trigonal anhydrous borax (Na₂B₄O₇) (space group No. 149) by DFT-PBE -> density 2.64 g/cm³, energy above competing phases 34 meV/atom, cohesive energy 6.10 eV/atom; vs observed: Na2B4O7 (amorphous): density 2.4 g/cm³
orthorhombic W₃ScB₄ (space group No. 25) by DFT-r2SCAN -> density 12.33 g/cm³, cohesive energy 7.10 eV/atom, states at Fermi level 0.21 per eV per atom
cubic UAlEu₂O₆ (space group No. 225) by DFT-r2SCAN -> density 8.41 g/cm³, cohesive energy 6.41 eV/atom
monoclinic V₂LiO₅ (space group No. 12) by r2SCAN+U -> density 3.09 g/cm³, energy above competing phases 166 meV/atom
hexagonal Ni₃Sc₂Ge (space group No. 194) by DFT-PBE -> density 6.51 g/cm³, energy above competing phases 9 meV/atom, cohesive energy 5.04 eV/atom, states at Fermi level 0.53 per eV per atom
TiF4 (space group I4/mmm), no spin by r2SCAN+U -> density 3.36 g/cm³; vs observed: TiF4 (Pnma): density 2.798 g/cm³ (293.7 K)
SrZnAsP (space group P21/m) by r2SCAN+rVV10 -> density 4.96 g/cm³, cohesive energy 3.41 eV/atom, states at Fermi level 0.023 per eV per atom
HfZr2Ga2 (space group P4/mbm) by DFT-r2SCAN -> density 8.43 g/cm³, energy above competing phases -4 meV/atom, cohesive energy 5.28 eV/atom, states at Fermi level 0.87 per eV per atom